First-principles data

Compound & Symmetry & Method & Excess of the least direct gap over the band gap with spin-orbit coupling in HSE06 [eV] & Valley splitting of the valence edge in HSE06 [meV] \\
\hline
La$_{3}$WO$_{6}$(BO$_{3}$) & #173 & HSE06 with spin-orbit coupling & 0.01 & 0.000 \\